{"formula": "CsAgAsCl6", "sg": "C2", "xc": "DFT-PBEsol", "K0 [GPa]": 12}
{"formula": "LaAuGa", "sg": "Imm2, orthorhombic", "xc": "DFT-r2SCAN", "product of resistivity and electron mean free path along the least favourable axis [×10⁻¹⁶ Ω m²]": 31.0}
{"formula": "GdYO4", "sg": "Cm", "xc": "DFT-PBEsol", "maximum local spin moment [Bohr magnetons]": 6.774}
{"formula": "calcium selenogallate (CaGa₂Se₄)", "sg": "Fddd, orthorhombic", "case": "Ga_Ca, 8a site, fractional coordinates 0.12, 0.12, 0.12, growth limit where the defect forms most readily", "xc": "r2SCAN with HSE06 band edges", "E_form at the VBM (q = +1) [eV]": 0.74, "E_form at the VBM (q = 0) [eV]": 1.60, "E_form at the VBM (q = -1) [eV]": 2.63}
{"formula": "Ti₄N₃", "sg": "Cmmm, orthorhombic", "case": "dilute Cu solute", "xc": "DFT-r2SCAN", "solution energy of Cu [eV]": 2.62, "heat of solution of copper at its solubility limit [eV]": 2.65, "misfit volume of Cu [Å^3]": -0.4, "heat of solution at saturation minus that from the element [eV]": 0.02}
{"formula": "Mg₂TiTa₂O₈", "sg": "C2/c, monoclinic", "xc": "r2SCAN+U", "mean Ti spin magnetic moment including the spin polarization it induces [Bohr magnetons]": 2}
{"formula": "KHoP4O12", "sg": "C2/c", "xc": "DFT-HSE06", "ion-clamped dielectric constant": 2.54, "optical index n": 1.59, "double refraction": 0.008, "sub-bandgap reflectance": 0.052, "high-frequency polarizability α∞ [Å³ per formula unit]": 18.8}
{"formula": "Rb2Y2Te3Se", "sg": "P3m1", "xc": "r2SCAN+rVV10", "cell volume per atom [Å^3/atom]": 35.0}
{"formula": "Mg₅Se₃Te₂", "sg": "R3m, rhombohedral", "xc": "DFT-HSE06", "formation energy from the elements [eV/atom]": -1.24}
{"formula": "Ba₆Mn₅O₁₆", "sg": "Cmce, orthorhombic", "xc": "DFT-HSE06", "ion-clamped dielectric constant": 4.63, "optical index n": 2.15, "double refraction": 0.177, "sub-bandgap reflectance": 0.134, "high-frequency polarizability α∞ [Å³ per formula unit]": 49.4}
{"formula": "Ca₂NiPt₃Ge₄", "sg": "P4̄m2, tetragonal", "xc": "DFT-r2SCAN", "L*": 81, "CIE a*": 3, "yellowness (b*)": 10, "C*ab": 10}
{"formula": "BaIn₂Se₄", "sg": "Fddd, orthorhombic", "xc": "r2SCAN+rVV10", "average Bader charge of Ba [e]": 1.50, "average Bader charge of In [e]": 1.14, "average Bader charge of Se [e]": -0.95}
{"formula": "NbNi₁₂Ge₃", "sg": "P4/mmm, tetragonal", "xc": "DFT-r2SCAN", "product of resistivity and electron mean free path along the least favourable axis [×10⁻¹⁶ Ω m²]": 146}
{"formula": "BaSrZn₃", "sg": "Cmcm, orthorhombic", "case": "(0121) face, terminated by Ba over 2 Zn (out of Sr₂Zn₆), Ba, a half layer of Sr₂Zn₆, Ba, Sr₂Zn₄ (out of Sr₂Zn₆) and Ba", "xc": "r2SCAN+rVV10", "electron work function [eV]": 2.78}
{"formula": "Mg₆InSn", "sg": "P6̄m2, hexagonal", "xc": "DFT-r2SCAN", "K0 [GPa]": 46}
{"formula": "Au₄Zn₃", "sg": "R3̄m, rhombohedral", "xc": "DFT-r2SCAN", "bare conduction-electron plasma energy Ep [eV]": 8.23, "minimum Drude plasma frequency over polarization directions [eV]": 7.58, "plasmonic FOM (−Re ε/Im ε) at 633 nm": 3.1, "solar absorptance of an opaque sample [%]": 15, "visible transmittance T_vis at a film thickness of 10 nm [%]": 37, "hyperbolic window width [eV]": 0.00}
{"formula": "indium gallium zinc oxide (InGaZnO₄)", "sg": "R3m, rhombohedral", "measured": "InGaZnO4 (R-3m): band gap = 3.5 eV (single crystal)", "xc": "r2SCAN50", "calculated largest energy gap near the Fermi level [eV]": 6.441, "calculated gap between the highest occupied and lowest unoccupied levels [eV]": 6.441}
{"formula": "YCo₉Ge₄", "sg": "I4/mcm, tetragonal", "xc": "DFT-r2SCAN", "magnetization M [μ_B/atom]": 0.84}
{"formula": "Zr₂IrGa₃", "sg": "Cm, monoclinic", "xc": "DFT-r2SCAN", "elastic constant C44 [GPa]": 68.6, "elastic constant C55 [GPa]": 59.5, "elastic constant C66 [GPa]": 66.0, "elastic constant C15 [GPa]": 3.3, "elastic constant C25 [GPa]": 15.7, "elastic constant C35 [GPa]": 13.3}
{"formula": "PrAsSe", "sg": "P4/nmm, tetragonal", "xc": "DFT-r2SCAN", "dip position in the reflection spectrum [nm]": 490, "dip reflectance [%]": 19}
{"formula": "C₁₃H₁₄Cl₂CoN₂", "sg": "Imm2, orthorhombic", "xc": "r2SCAN+rVV10", "elastic constant C11 [GPa]": 23.3, "elastic constant C12 [GPa]": 6.4, "elastic constant C13 [GPa]": 6.7, "elastic constant C22 [GPa]": 43.7, "elastic constant C23 [GPa]": 18.2, "elastic constant C33 [GPa]": 26.3}
{"formula": "Fe2MoAl", "sg": "Fm-3m", "case": "(110) surface, ending in Fe2MoAl over Fe2MoAl", "xc": "DFT-r2SCAN", "tensile surface stress τ averaged over in-plane directions [N/m]": 2.0}
{"formula": "NiSi₂ on top of AlN (0001)", "xc": "r2SCAN with HSE06 band edges", "remark": "this method failed its lab check", "n-SBH [eV]": 2.05, "p-SBH [eV]": 3.55}
{"formula": "Mg₃HgO₄", "sg": "Pmn2₁, orthorhombic", "case": "at T = 600 K", "xc": "DFT-r2SCAN", "median MFP of heat-carrying phonons [nm]": 8.1, "κ-weighted median phonon speed [km s⁻¹]": 2.4, "κ-weighted median phonon relaxation time [ps]": 3.6}